Simulation summary

| Crystal | Symmetry | System | Method | Remark | Result |
|---|---|---|---|---|---|
| Hf₃AlN(001)/KH(100) stack | - | - | r²SCAN+rVV10 | - | shortest interatomic distance across the interface 2.07 Å; interface dipole Δ 3.42 eV |
| monoclinic TaNbCo₂Sn₂ | No. 6 | - | r²SCAN shifted to the HSE06 gap | - | calculated E_onset − Eg 0.43 eV; direct optical absorption onset E_onset at 10 μm⁻¹ 2.12 eV; direct optical absorption coefficient α at λ = 589 nm 9.1 per μm; ideal PCE at 0.5 μm absorber thickness (direct transitions only) 18.7 % |
| Pb2CdO2Cl2 | C2/m | sheet, 1 layer | hybrid DFT (HSE06) | - | calculated lowest direct band-gap energy E_dir 4.235 eV |
| cubic Cu₂HfIn | No. 225 | - | PBEsol + SOC | - | Tc using a Morel–Anderson pseudopotential μ* of 0.10 0.00 K; Tc using a Morel–Anderson pseudopotential μ* of 0.16 0.00 K |
| orthorhombic La₄O₄Se₂S | No. 38 | - | r²SCAN+rVV10 | - | shear modulus μ 37 GPa; E 97 GPa |
| tetragonal Ti₂Ni₂AlSb | No. 122 | at 600 kelvin | DFT (r2SCAN) | - | median phonon mean free path for heat conduction 42 nm; median group velocity vg of the heat carriers 3.5 km/s; median heat-carrier lifetime 9.4 ps |
| Mg2VN3 | Cmc21 | Ni on Mg's site | r²SCAN with HSE06 band edges | further charges may be stable | ZPL position for electron capture by a center of charge +1 1.94 eV; relaxation energy for electron capture in charge state +1 0.43 eV; mean phonon energy Eph for capture of an electron by the +1 charge state 77 meV; S (Huang–Rhys, lower bound) for e⁻ capture at q = +1 5.5; classical electron capture barrier for charge state +1 1.34 eV; vertical emission energy for radiative electron capture by the +1 state 1.51 eV |
| HgN3 | P21/c | - | vdW-DF-cx | - | V/N 15.7 A^3/atom |